formula  space group  functional  result
C15H11BF2N2  C2/c  r²SCAN+rVV10  electrons per atom (filled shells, C 2p) 2.8; band centre from the valence band top (filled shells, C 2p) -4.82 eV; electrons per atom (filled shells, H 1s) 0.7; band centre from the valence band top (filled shells, H 1s) -6.24 eV; electrons per atom (filled shells, B 2p) 1.1; band centre from the valence band top (filled shells, B 2p) -6.79 eV
HfTi3Pd2  P4mm  r2SCAN  electrons per atom (filled shells, Hf 5d) 3.1; band centre from the Fermi level (filled shells, Hf 5d) -1.87 eV; electrons per atom (filled shells, Ti 3d) 2.8; band centre from the Fermi level (filled shells, Ti 3d) -1.51 eV; electrons per atom (filled shells, Pd 4d) 9.2; band centre from the Fermi level (filled shells, Pd 4d) -4.00 eV
CoNi2  C2/m  r2SCAN  electrons per atom (filled shells, Co 3d) 7.7; band centre from the Fermi level (filled shells, Co 3d) -2.93 eV; electrons per atom (filled shells, Ni 3d) 8.8; band centre from the Fermi level (filled shells, Ni 3d) -2.40 eV
Ba2Ga3Al4Sn  P-4m2  r2SCAN  electrons per atom (filled shells, Ba 5p) 5.9; band centre from the Fermi level (filled shells, Ba 5p) -13.95 eV; electrons per atom (filled shells, Ga 4s) 1.2; band centre from the Fermi level (filled shells, Ga 4s) -6.58 eV; electrons per atom (filled shells, Ga 4p) 2.5; band centre from the Fermi level (filled shells, Ga 4p) -2.93 eV
Sr2HfSnO6  Fm-3m  r2SCAN  electrons per atom (filled shells, Hf 5d) 1.8; band centre from the valence band top (filled shells, Hf 5d) -3.00 eV; electrons per atom (filled shells, Sn 5s) 0.6; band centre from the valence band top (filled shells, Sn 5s) -6.36 eV; electrons per atom (filled shells, Sn 5p) 0.9; band centre from the valence band top (filled shells, Sn 5p) -3.86 eV
C10H11MnO3  P21/m  r²SCAN+rVV10  electrons per atom (filled shells, O 2p) 4.4; band centre from the valence band top (filled shells, O 2p) -5.86 eV
Cu15Al4Sn  P4/mmm  r2SCAN  electrons per atom (filled shells, Cu 3d) 9.7; band centre from the Fermi level (filled shells, Cu 3d) -3.52 eV; electrons per atom (filled shells, Al 3p) 2.7; band centre from the Fermi level (filled shells, Al 3p) -4.12 eV; electrons per atom (filled shells, Sn 5s) 1.5; band centre from the Fermi level (filled shells, Sn 5s) -8.30 eV
Ni2FeO4  Fd-3m  r²SCAN+U  electrons per atom (filled shells, Ni 3d) 8.1; band centre from the Fermi level (filled shells, Ni 3d) -3.01 eV; electrons per atom (filled shells, Fe 3d) 5.8; band centre from the Fermi level (filled shells, Fe 3d) -5.50 eV; electrons per atom (filled shells, O 2p) 5.1; band centre from the Fermi level (filled shells, O 2p) -3.63 eV
Hf3Ir2Au3  P-62m  r2SCAN  electrons per atom (filled shells, Hf 5d) 3.0; band centre from the Fermi level (filled shells, Hf 5d) -3.22 eV; electrons per atom (filled shells, Ir 5d) 8.0; band centre from the Fermi level (filled shells, Ir 5d) -3.33 eV; electrons per atom (filled shells, Au 5d) 9.6; band centre from the Fermi level (filled shells, Au 5d) -5.01 eV
LaAuCd  P-62m  r2SCAN  electrons per atom (filled shells, La 5d) 2.5; band centre from the Fermi level (filled shells, La 5d) -2.18 eV; electrons per atom (filled shells, La 4f) 0.2; band centre from the Fermi level (filled shells, La 4f) -1.73 eV; electrons per atom (filled shells, Au 5d) 9.6; band centre from the Fermi level (filled shells, Au 5d) -4.94 eV
SrNiAl4  Pmma  r2SCAN  electrons per atom (filled shells, Ni 3d) 8.9; band centre from the Fermi level (filled shells, Ni 3d) -2.93 eV; electrons per atom (filled shells, Al 3p) 2.4; band centre from the Fermi level (filled shells, Al 3p) -3.56 eV
SiO2  Imma  r2SCAN  electrons per atom (filled shells, Si 3p) 0.9; band centre from the valence band top (filled shells, Si 3p) -4.78 eV; electrons per atom (filled shells, O 2p) 5.2; band centre from the valence band top (filled shells, O 2p) -2.89 eV
Hf4MnNiP2  Pm  r2SCAN  electrons per atom (filled shells, Hf 5d) 3.2; band centre from the Fermi level (filled shells, Hf 5d) -2.29 eV; electrons per atom (filled shells, Mn 3d) 5.8; band centre from the Fermi level (filled shells, Mn 3d) -2.29 eV; electrons per atom (filled shells, Ni 3d) 8.8; band centre from the Fermi level (filled shells, Ni 3d) -2.42 eV
Sr7Ca2Al3O12F3  P1  r2SCAN  electrons per atom (filled shells, Al 3p) 0.7; band centre from the valence band top (filled shells, Al 3p) -2.64 eV; electrons per atom (filled shells, O 2p) 5.3; band centre from the valence band top (filled shells, O 2p) -1.65 eV; electrons per atom (filled shells, F 2p) 5.8; band centre from the valence band top (filled shells, F 2p) -4.62 eV
KBaHg4  Imm2  r2SCAN  electrons per atom (filled shells, K 3p) 6.0; band centre from the Fermi level (filled shells, K 3p) -15.29 eV; electrons per atom (filled shells, Ba 5p) 6.0; band centre from the Fermi level (filled shells, Ba 5p) -14.50 eV; electrons per atom (filled shells, Hg 5d) 10; band centre from the Fermi level (filled shells, Hg 5d) -7.54 eV
Ag3(AsF6)Cl2  C2/m  r2SCAN  electrons per atom (filled shells, Ag 4d) 9.9; band centre from the valence band top (filled shells, Ag 4d) -1.81 eV; electrons per atom (filled shells, As 4s) 0.6; band centre from the valence band top (filled shells, As 4s) -11.70 eV; electrons per atom (filled shells, As 4p) 0.9; band centre from the valence band top (filled shells, As 4p) -7.94 eV
Y8Ni2Pd  C2/m  r2SCAN  electrons per atom (filled shells, Y 4d) 2.1; band centre from the Fermi level (filled shells, Y 4d) -1.34 eV; electrons per atom (filled shells, Ni 3d) 8.8; band centre from the Fermi level (filled shells, Ni 3d) -1.83 eV; electrons per atom (filled shells, Pd 4d) 9.3; band centre from the Fermi level (filled shells, Pd 4d) -3.42 eV
SrCoGe2  R-3m  r2SCAN  electrons per atom (filled shells, Co 3d) 8.0; band centre from the Fermi level (filled shells, Co 3d) -1.73 eV; electrons per atom (filled shells, Ge 4s) 1.5; band centre from the Fermi level (filled shells, Ge 4s) -8.69 eV; electrons per atom (filled shells, Ge 4p) 3.1; band centre from the Fermi level (filled shells, Ge 4p) -3.13 eV
Na2NiPtO4  P2/m  r²SCAN+U  electrons per atom (filled shells, Ni 3d) 8.2; band centre from the valence band top (filled shells, Ni 3d) -3.06 eV; electrons per atom (filled shells, Pt 5d) 7.7; band centre from the valence band top (filled shells, Pt 5d) -4.29 eV; electrons per atom (filled shells, O 2p) 5.1; band centre from the valence band top (filled shells, O 2p) -3.83 eV
ScMn6Sn2Ge4  P6/mmm  r2SCAN  electrons per atom (filled shells, Sn 5p) 2.9; band centre from the Fermi level (filled shells, Sn 5p) -3.33 eV; electrons per atom (filled shells, Ge 4s) 1.5; band centre from the Fermi level (filled shells, Ge 4s) -9.01 eV; electrons per atom (filled shells, Ge 4p) 3.0; band centre from the Fermi level (filled shells, Ge 4p) -3.64 eV
RhGeSbO6  P-31c  r2SCAN  electrons per atom (filled shells, Rh 4d) 7.3; band centre from the valence band top (filled shells, Rh 4d) -2.24 eV; electrons per atom (filled shells, Ge 4s) 0.6; band centre from the valence band top (filled shells, Ge 4s) -9.05 eV; electrons per atom (filled shells, Ge 4p) 0.9; band centre from the valence band top (filled shells, Ge 4p) -6.03 eV
MnFeTe4  P2/m  r²SCAN+rVV10  electrons per atom (filled shells, Te 5p) 4.4; band centre from the Fermi level (filled shells, Te 5p) -3.08 eV
CsTlUBr6  P-31c  r²SCAN+U  electrons per atom (filled shells, U 5f) 2.8; band centre from the valence band top (filled shells, U 5f) -0.76 eV; electrons per atom (filled shells, Br 4p) 5.4; band centre from the valence band top (filled shells, Br 4p) -1.82 eV
Cr3Mn3Ni16Si7  R3m  r2SCAN  electrons per atom (filled shells, Cr 3d) 5.0; band centre from the Fermi level (filled shells, Cr 3d) -1.97 eV; electrons per atom (filled shells, Mn 3d) 5.5; band centre from the Fermi level (filled shells, Mn 3d) -3.25 eV; electrons per atom (filled shells, Ni 3d) 8.9; band centre from the Fermi level (filled shells, Ni 3d) -2.37 eV
SrSi6N8  Imm2  r2SCAN  electrons per atom (filled shells, Si 3p) 1.3; band centre from the valence band top (filled shells, Si 3p) -4.82 eV; electrons per atom (filled shells, N 2p) 4.6; band centre from the valence band top (filled shells, N 2p) -3.67 eV
LiNiAsO4  Pnma  r²SCAN+U  electrons per atom (filled shells, Ni 3d) 8.2; band centre from the valence band top (filled shells, Ni 3d) -2.10 eV; electrons per atom (filled shells, As 4s) 0.6; band centre from the valence band top (filled shells, As 4s) -8.55 eV; electrons per atom (filled shells, As 4p) 1.2; band centre from the valence band top (filled shells, As 4p) -4.95 eV
Li2MgPt2O6  C2/m  r2SCAN  electrons per atom (filled shells, Pt 5d) 7.7; band centre from the valence band top (filled shells, Pt 5d) -3.57 eV; electrons per atom (filled shells, O 2p) 5.0; band centre from the valence band top (filled shells, O 2p) -3.48 eV
Rb4Cd2PbSn  Amm2  r2SCAN  electrons per atom (filled shells, Pb 6p) 3.9; band centre from the valence band top (filled shells, Pb 6p) -1.00 eV; electrons per atom (filled shells, Sn 5s) 1.7; band centre from the valence band top (filled shells, Sn 5s) -6.35 eV; electrons per atom (filled shells, Sn 5p) 3.9; band centre from the valence band top (filled shells, Sn 5p) -1.04 eV
C9H4Ag2N2O3  C2/c  r²SCAN+rVV10  electrons per atom (filled shells, N 2p) 2.7; band centre from the valence band top (filled shells, N 2p) -6.00 eV; electrons per atom (filled shells, H 1s) 0.7; band centre from the valence band top (filled shells, H 1s) -6.25 eV
AuScAs2O7  C2  r2SCAN  electrons per atom (filled shells, Au 5d) 9.7; band centre from the valence band top (filled shells, Au 5d) -1.26 eV; electrons per atom (filled shells, Sc 3d) 1.1; band centre from the valence band top (filled shells, Sc 3d) -4.59 eV; electrons per atom (filled shells, As 4s) 0.5; band centre from the valence band top (filled shells, As 4s) -10.23 eV
Ba3PtSb2  Pnma  r²SCAN+rVV10  electrons per atom (filled shells, Sb 5p) 4.6; band centre from the valence band top (filled shells, Sb 5p) -1.89 eV
Ba2AuGa7  P4mm  r2SCAN  electrons per atom (filled shells, Ga 4p) 2.3; band centre from the Fermi level (filled shells, Ga 4p) -3.09 eV